First-principles data

We ran DFT-r2SCAN on Rb₂MgTe₂ (Ibam) and found that its formation energy is -1.3 eV/atom. We ran HSE06+D3(BJ) on Al₃Se₂S (P3m1) and found that its computed smallest direct gap is 3.152 eV and its hole mass (harmonic mean over directions) is 0.468 m_e. When CaSe₂ (C2/c) is calculated with DFT-r2SCAN, the computed band gap is 0.6 eV. We ran DFT-r2SCAN on Cs3Hg2CdF9 (P-3m1) and found that its electron density of states mass is 0.41 m_e, its effective density of conduction states at 300 K is 6.5e+18 per cm³, its distance to the next conduction band is 2.58 eV, its hole mass is 1.0 m_e, its hole density of states mass is 6.7 m_e and its effective density of valence states at 300 K is 4.3e+20 per cm³. We ran DFT-r2SCAN on an Al dopant on a Fe site (site 1 of 3) in Fe₃PtPdNi₁₁ (Pmm2) (1-in-6 replacement) and found that its density of states within about 0.4 eV of the Fermi level is 0.787 states/eV per atom, its spin polarisation near the Fermi level is -62.46 %, its net spin moment of the cell is 32.02 μB and its largest spin moment on one atom is 3.259 μB. We ran r2SCAN+SOC on AgZr₂Sn (I4/mmm) and found that its density of states within about 0.2 eV of the Fermi level is 0.761 states/eV per atom and its mean Fermi velocity is 3.695 10⁵ m/s. We ran r2SCAN+rVV10 on In₂GaSnSe₆ (C2/c) and found that its states at the Fermi level per eV per atom of its element (Se 4p) is 0.19. We ran r2SCAN with HSE06 band edges on a Zr dopant on an Y site in YSc₃Se₆ (P2₁/m) (in the growth regime where the defect forms most readily) and found that its formation energy with Fermi level at valence band top (charge +1) is -0.28 eV and its formation energy with Fermi level at valence band top (charge 0) is 0.81 eV.